r2SCAN+rVV10 gives intermetallic LaMg2Bi3 (space group #26) an EF-referenced center of mass of the occupied Bi 6p partial DOS of -2.40 eV. r2SCAN predicts that Th2Mn2Si2C (space group #12) has an EF-referenced center of mass of the occupied Si 3p partial DOS of -2.93 eV, a carbon 2p occupation number per atom of 3.2 and an EF-referenced center of mass of the occupied C 2p partial DOS of -3.29 eV. r2SCAN predicts that YMn2GaC (yttrium manganese gallium carbide) (space group #63) has an EF-referenced center of mass of the occupied Ga 4p partial DOS of -2.70 eV, a carbon 2p occupation number per atom of 3.3 and an EF-referenced center of mass of the occupied C 2p partial DOS of -3.39 eV. r2SCAN+rVV10 predicts that CuHgUI6 (copper mercury uranium iodide) (space group #5) has an EF-referenced center of mass of the occupied U 5f partial DOS of -0.45 eV, an iodine 5p occupation number per atom of 5.3 and an EF-referenced center of mass of the occupied I 5p partial DOS of -2.84 eV. r2SCAN predicts that Li4AmAs2 (lithium americium arsenide) (space group #166) has an EF-referenced center of mass of the occupied As 4p partial DOS of -2.72 eV. r2SCAN predicts that Ce2PH4 (space group R-3m) has an EF-referenced center of mass of the occupied H 1s partial DOS of -3.47 eV. r2SCAN+rVV10 predicts that intermetallic In4Bi5 (space group #12) has an EF-referenced center of mass of the occupied Bi 6p partial DOS of -2.61 eV. r2SCAN+rVV10 gives Y2AsTe (space group #194) an EF-referenced center of mass of the occupied Te 5s partial DOS of -12.28 eV, a tellurium 5p occupation number per atom of 4.6 and an EF-referenced center of mass of the occupied Te 5p partial DOS of -3.90 eV.